At the r2SCAN meta-GGA level, Ni8ZnGe2 (C2/m) shows an electrons per atom (filled shells, Ni 3d) of 8.9, a band centre from the Fermi level (filled shells, Ni 3d) of -1.89 eV, an electrons per atom (filled shells, Zn 3d) of 10, a band centre from the Fermi level (filled shells, Zn 3d) of -7.29 eV, an electrons per atom (filled shells, Ge 4s) of 1.5 and a band centre from the Fermi level (filled shells, Ge 4s) of -9.95 eV. At the r2SCAN meta-GGA level, HfTi2Ru (P4/mmm) shows a mean Bader charge (Hf) of -0.24 e, a mean Bader charge (Ti) of 0.99 e and a mean Bader charge (Ru) of -1.73 e. According to r2SCAN meta-GGA, the (1 0 1) face of Ni12P5 (I4/m) (outermost layer P, subsurface Ni) has a work function of 5.0 eV. At the r2SCAN meta-GGA level, Hf2RhGe2 (P4/mbm) shows a states at the Fermi level of 0.40 per eV per atom. At the r2SCAN meta-GGA level, Sr2LaRhO6 (P2_1/c) shows a density of 5.83 g/cm³. At the r²SCAN+SOC level, Ra3CdGe2O8 (P-3m1) shows a valence spin splitting of 0.00 meV, a valence spin splitting coefficient α of 0.00 eV Å, a conduction spin splitting of 0.00 meV and a conduction spin splitting coefficient α of 0.00 eV Å. According to r2SCAN meta-GGA, Gd3SbO3 (C2/m) (600 K) has a median free path (heat carriers) of 10 nm, a median speed (heat carriers) of 2.1 km/s and a median lifetime (heat carriers) of 4.7 ps. According to r²SCAN+rVV10, Tc (10-10)/triclinic HfZrO4 (110) [baddeleyite (110)] has a shortest distance across of 2.05 Å and an interface dipole of 1.24 eV. According to HSE06 hybrid DFT, Na3BiCd2O6 (C2/m) has a theoretical band gap of 2.4 eV. At the DFT (PBEsol) level, RbVOBrCl3 (P1) (remark: doubtful) shows a mean electronic relative permittivity of 3.911 and a long-wavelength refractive index (mean over directions) of 1.978. According to r²SCAN+rVV10, Eu4Sb2O (I4/mmm) has a magnetisation of 1.67 T and a spin polarisation at Fermi level of 99 %. According to r2SCAN meta-GGA, CaTi2O2(PO4)2 (Fdd2) (remark: signs depend on the cell's orientation) has an ions' part of the Pockels coefficient (r33) of -14.7 pm/V, an ions' part of the Pockels coefficient (r51) of -12.6 pm/V, an ions' part of the Pockels coefficient (r13) of -7.24 pm/V, an ions' part of the Pockels coefficient (r23) of -2.31 pm/V and an ions' part of the Pockels coefficient (r42) of 0.20 pm/V. According to r2SCAN meta-GGA, ZrTiC2 (P4/mmm) has a resistivity from phonons at 300 K (in the basal plane) of 26.10 μΩ cm, a resistivity from phonons at 300 K (along c) of 25.34 μΩ cm, an electron-phonon coupling constant λ of 0.289 and an electrons' mean free path at 300 K of 12.14 nm. According to r²SCAN+rVV10, Ti0.81Nb0.19O2.1 glass (remark: a learned potential made the glass) has a density of 4.095 g/cm³, a Young's modulus of 119.119 GPa, a mean coordination of the cations of 5.712, a mean bond length of 1.956 Å and a formation energy of -3.192 eV/atom. At the HSE06 hybrid DFT level, Rb3Pr2NdO6 (C2/m) (remark: 4f levels left out) shows a theoretical least direct gap of 4.84 eV. At the r2SCAN meta-GGA level, ν-samarium orthoborate shows a largest Pockels coefficient of 0.00 pm/V, a largest n3r of 0.00 pm/V and a largest n3r over the permittivity along the field of 0.00 pm/V. According to r²SCAN+U, Li4MnVW2O12 (P1) has an electron effective mass of 0.89 m_e. At the r²SCAN+rVV10 level, the ThH2-type Pt2Si (101)/Os (0001) interface shows a work of separation of 3.50 J/m², a work of adhesion (at most twice the metal's surface energy) of 3.50 J/m², a contact angle of 92 degrees and a spacing of 2.13 Å. At the MACE-MPA-0 (machine-learned potential) level, NaLi2YP2 (P-3m1) (on the lattice of NaLi2AcP2) shows a bulk modulus of 21 GPa. According to r2SCAN meta-GGA, Ta6AlSi (Pm-3) has a states at the Fermi level of 1.28 per eV per atom. According to DFT (PBEsol), the (1 0 0) face of Pb3Sn2S4Se (I4mm) (4.2 Å thin film) has a surface ionization energy of 4.8 eV. At the r²SCAN+rVV10 level, Sm3Au3Bi4 (I-43d) shows a rms displacement along one axis at 0 K (Sm) of 0.037 Å, a rms displacement along one axis at 0 K (Au) of 0.035 Å and a rms displacement along one axis at 0 K (Bi) of 0.033 Å. At the r²SCAN with HSE06 band edges level, interstitial O in AgAlO2 (P63/mmc) (in equilibrium with the phases into which the crystal would decompose) shows a formation energy with Fermi level at valence band top (charge 0) of 3.81 eV, a formation energy with Fermi level at valence band top (charge -1) of 5.89 eV and a formation energy with Fermi level at valence band top (charge -2) of 8.25 eV. At the MS0 level, B2 TiAu (Pm-3m) (external pressure of 5 GPa) shows a magnetic moment of 0.5 μB/atom.